Computed values

When LaIr2O6 [P-31m] is calculated with r2SCAN, the splitting between the top valence band and the next same-spin band is 0.00 eV.
We ran PBEsol on LaSeO3H [P21/m] (remark: without LO-TO splitting) and found that its highest-frequency Γ mode without LO–TO splitting is 1114 cm⁻¹.
We ran r2SCAN+U on KNi3AlSi3O10(OH)2 [P1] and found that its formation energy relative to the convex hull is 0.0 meV/atom and its density is 3.48 g/cm^3.
We ran r2SCAN+rVV10 on the (001) surface of ZnZrN2 [I41/amd] (remark: the crystal distorts in a learned potential) and found that its E_vac − E_VBM (semilocal DFT) is 3.91 eV and its depth of the conduction band minimum below the vacuum level in semilocal DFT is 2.83 eV.
We ran r2SCAN+U on RaCu2O4 [Fmmm] and found that its ΔH_f is -1.38 eV atom⁻¹.
We ran r2SCAN on HfTi6Sn [Amm2] and found that its ΔH_f is -0.10 eV atom⁻¹.
When Na2Li2Zn2Se3S [Cm] is calculated with r2SCAN, the mean high-frequency relative permittivity is 4.832 and the directionally averaged long-wavelength refractive index is 2.198.
When N at the Se position (site 2 of 3) in Y6AsSe5 [C2/m] (substituted fraction x = 1/15) is calculated with r2SCAN, the substitutional energy is 0.75 eV.
We ran r2SCAN on Y(SeO3)Br [Pnma] and found that its shortest Se–O bond length is 1.68 Å, its shortest Y–O bond length is 2.20 Å and its shortest Y–Br bond length is 2.90 Å.
When Sm2Be2GeO7 [P-421m] is calculated with r2SCAN, the Pugh's ductility index (B/G) is 1.89, the v_l is 6.75 km s⁻¹, the transverse elastic wave velocity v_t is 3.76 km s⁻¹, the Debye sound velocity v_D is 4.18 km s⁻¹, the T_D is 554 K and the κ_min is 1.6 W/(m K).
When GaAs2O6 [P63] is calculated with r2SCAN, the shear modulus G is 40 GPa and the Young's modulus is 96 GPa.
When KYMgSe3 [Cmcm] is calculated with r2SCAN with spin–orbit coupling, the r2SCAN gap with SOC is 2.70 eV.
We ran MACE-MPA-0 (machine-learned potential) on a neutral vacant S site in Zr6MnS2 [P31m] (vs. pure elements, 27 atoms/cell) and found that its E_f is 3.65 eV.
We ran r2SCAN with spin–orbit coupling on AgAsS2 [R-3] and found that its undoped electrical conductivity over relaxation time along the a axis at 900 K is 0.00053 ×10¹⁸ per Ω m s and its intrinsic σ/τ along c at 900 K is 0.00068 ×10¹⁸ per Ω m s.
When ZrTi2C3(110) surface [I4/mmm] (8.9 Å thick film) is calculated with PET-OMat-S (machine-learned potential), the surface energy σ is 1.44 J/m^2.
When Fe3Mn2 [I4/mmm] is calculated with MEAM (force field), the elastic stiffness constant C44 is 99.56 GPa, the ν_VRH is 0.306, the polycrystalline longitudinal sound velocity is 5.681 km s⁻¹, the shear sound speed (polycrystalline) is 3.005 km s⁻¹ and the Debye temperature derived from elastic moduli is 437.6 K.
When Ca2YWO6 [P21/c] is calculated with r2SCAN+U, the mean atomic spin moment of tungsten including its induced spin density is 1 μ_B.
When Ra4SbBr4 [C2/m] is calculated with r2SCAN+rVV10, the number of 5s electrons per antimony atom in filled states is 1.8, the occupied Sb 5s band center relative to the Fermi level is -9.05 eV, the number of 5p electrons per antimony atom in filled states is 5.0, the occupied Sb 5p band center relative to the Fermi level is -2.33 eV, the number of 4p electrons per bromine atom in filled states is 5.8 and the occupied Br 4p band center relative to the Fermi level is -5.81 eV.
We ran r2SCAN on Mg2PdPt9 [P4/mmm] and found that its small-sphere absorption in water over the 400–700 nm range is 15 μm²/μm³ and its small-sphere absorption in water over the 700–1350 nm range is 2.6 μm²/μm³.
When a TiSi/AlAs (001) Schottky contact is calculated with r2SCAN with HSE06 band edges (remark: this method failed a lab check: a barrier's change between two contacts on one III–V crystal; this method failed a lab check: a barrier's change between two nitrides or other such compounds on Si or Ge), the Φ_Bn is 0.52 eV and the Φ_Bp is 1.47 eV.
We ran r2SCAN on BaPdZnSn2 [P4/nmm] and found that its reflectance dip wavelength is 470 nm and its reflectance R(λ_dip) is 42 %.
When the 193Ir Mössbauer effect in GeIrO4 [Cmmm] is calculated with r2SCAN, the Ir isomer shift relative to Ir metal is -1.09 mm/s.
When Zr2FeAl3 [P63/mmc] is calculated with LDA+SOC (remark: not the ground state; doubtful), the largest on-site spin moment is 0.026 μ_B.
We ran r2SCAN on Ca3Pd6In2 [Im-3m] and found that its small-sphere absorption in water over the 400–700 nm range is 21 μm²/μm³ and its small-sphere absorption in water over the 700–1350 nm range is 6.9 μm²/μm³.